Computed values

Compound	Space group	Theory	Result
Zr5Ge2Sb	I4/mcm, No. 140	r2SCAN	shear modulus G 72.4 GPa; Young's modulus E 182 GPa; Poisson's coefficient ν 0.26; ρ_calc 7.28 g cm⁻³; bulk modulus of elasticity 124 GPa; universal anisotropy index A^U 0.20
Mg2NbRh3	P4/mmm	r2SCAN	wavelength at the reflectance minimum 600 nm; dip reflectance 49 %